Computed values

With r2SCAN+rVV10, we obtain for Sr2Hg4Nb3O10 (Cmmm) a volume of the unit cell of 616.4 Å³ and a number of formula units Z of 2. Calculations on YGaI2Cl2 (P-1) with rVV10 yield a volume of the unit cell (12 atoms) of 422.0 Å³.